- tungsten digermanide (WGe₂) [I4/mmm]: DFT-LDA (remark: doubtful: it includes the strain energy of another functional's geometry) relative total energy (P6222 phase taken as zero) -86.32 meV atom⁻¹